Simulation summary

BEEF-vdW predicts that Ba2AgMg4Al3 (space group P-4m2, No. 115) has a volume of the unit cell (10 atoms) of 277.2 Å³ and a volume per atom of 27.72 Å³.

SevenNet-l3i5 (machine-learned potential) predicts that Cs2H2SSe (space group Pm, No. 6) (remark: doubtful: it relaxed to a cell whose proportions differ from the given one's by over 8%) has a unit cell volume (6 atoms) of 205.2 Å³.

rev-vdW-DF2 predicts that GeSn4C5 (space group R3m) has a unit-cell volume (hexagonal axes, 30 atoms) of 466.2 Å³ and a volume per atom of 15.54 Å³.

MS-PBEl predicts that Ti2NbRuN4 (space group P-6m2, No. 187) has a unit cell volume of 81.33 Å³ and a number of formula units Z of 1.

r2SCAN gives YPt2Ge2 (space group P4/nmm, No. 129) a conventional cell volume (10 atoms) of 184.5 Å³ and a volume per atom of 18.45 Å³.

r²SCAN+rVV10 predicts that Cu2GaBTe4 (space group I-4) has a cell volume (16 atoms) of 386.1 Å³ and a volume per atom of 24.13 Å³.

HSE06 predicts that Sr2CdP2 (space group Cmc21, No. 36) has a conventional cell volume (20 atoms) of 541.2 Å³.

GFN1-xTB (tight binding) predicts that Co3Si (space group P63/mmc, No. 194) has a unit cell volume (Z = 2) of 84.08 Å³.

r²SCAN+rVV10 gives Sr5MnS6 (space group C2/m, No. 12) a cell volume (Z = 2) of 612.5 Å³ and a volume per atom of 25.52 Å³.

MACE-MPA-0 (machine-learned potential) gives Ti6CrCo5 (space group Cmmm, No. 65) a cell volume (Z = 2) of 317.8 Å³ and a volume per atom of 13.24 Å³.

EAM (force field) gives Cu2Au2Ag (space group C2/c, No. 15) a unit cell volume of 301.7 Å³, a number of formula units Z of 4 and a volume per atom of 15.08 Å³.

r²SCAN+rVV10 gives alpha-zinc metaphosphate a unit cell volume (Z = 4) of 402.8 Å³.

r2SCAN gives Ba2CdBi2 (space group Cmc21, No. 36) a unit-cell volume of 806.8 Å³ and a number of formula units Z of 4.

PBE predicts that fluorite-type tin dioxide has a volume of the conventional unit cell of 136.1 Å³, a number of formula units Z of 4 and a volume per atom of 11.34 Å³.

r²SCAN+rVV10 gives SrHg2Al2 (space group I4/mmm, No. 139) a unit cell volume of 230.5 Å³, a number of atoms in the cell of 10 and a volume per atom of 23.05 Å³.

HSE06+D3(BJ) predicts that ordered Zr0.5Ti0.5MoS4 (space group Cm, No. 8) has a volume of the conventional unit cell of 426.1 Å³, a number of atoms in the cell of 24 and a volume per atom of 17.76 Å³.

PBEsol gives KLiCdS2 (space group I-4m2, No. 119) a volume of the conventional unit cell of 225.0 Å³ and a number of formula units Z of 2.

HSE06 gives Zn4Sb2O9 (space group P-3c1) a cell volume of 329.1 Å³ and a number of atoms in the cell of 30.

PBEsol gives MgZn2SSe2 (space group I-4m2, No. 119) a unit cell volume (Z = 2) of 269.4 Å³.

LDA predicts that WAs2 (space group P-6m2) has a volume of the unit cell of 55.12 Å³ and a number of atoms in the cell of 3.

PET-OMAD-S (machine-learned potential) gives Ta2Nb3C5 (space group R-3m, No. 166) a volume of the conventional unit cell (hexagonal axes) of 329.9 Å³ and a number of formula units Z of 3.

PBE gives Mg2SSe (space group Ima2) a volume of the unit cell (32 atoms) of 797.0 Å³.

MACE-MPA-0 (machine-learned potential) gives MoAs (space group P63/mmc) a volume of the conventional unit cell (Z = 4) of 128.1 Å³.

r2SCAN predicts that Hf2Ti7C6 (space group P1, No. 1) has a unit cell volume of 191.6 Å³ and a number of atoms in the cell of 15.

r2SCAN gives Ba3Nb6Si4O26 (space group P-62m, No. 189) a volume of the unit cell of 547.2 Å³ and a number of atoms in the cell of 39.

rev-vdW-DF2 gives Nb5TlPb2Te2 (space group P4/mmm, No. 123) a volume of the conventional unit cell of 236.3 Å³ and a number of atoms in the cell of 10.

BEEF-vdW predicts that TlGaSeTe (space group P-6m2) has a unit cell volume (Z = 2) of 273.8 Å³.

r²SCAN+U predicts that LiV4O5 (space group I4/m, No. 87) has a volume of the conventional unit cell (20 atoms) of 190.2 Å³.

r2SCAN gives Ru5B2P (space group I4/mcm, No. 140) a volume of the conventional unit cell (Z = 4) of 361.9 Å³ and a volume per atom of 11.31 Å³.

r2SCAN predicts that magnesium dimolybdate (space group P21, No. 4) has a cell volume V (Z = 2) of 318.0 Å³.

r2SCAN predicts that Ba2AuGa3 (space group Fmmm, No. 69) has a cell volume of 1377 Å³ and a number of formula units Z of 8.

r²SCAN+rVV10 predicts that ordered Mg0.8Zn0.2Se (space group Cmc21, No. 36) has a unit cell volume of 1012 Å³ and a number of atoms in the cell of 40.